With DFT (r2SCAN), we obtain for skutterudite As12Os4Pr a g(EF) of 0.50 per eV per atom.

With DFT (r2SCAN), we obtain for the (112) surface of LaNbO4 in I41/a (ending in O over 2 O) a surface energy σ of 1.0 J m-2.

Calculations on cubic SiC2N4 (111) with an orthorhombic PtSi (100) overlayer with r²SCAN+rVV10 yield a shortest interatomic distance across the interface of 1.73 angstrom.

With LAK, we obtain for AgF5Rb2 in P4/mmm (under uniaxial strain of -0.5% in the [100] direction) a mean density of states in a window of roughly ±0.2 eV centred on EF of 0.627 states/eV per atom.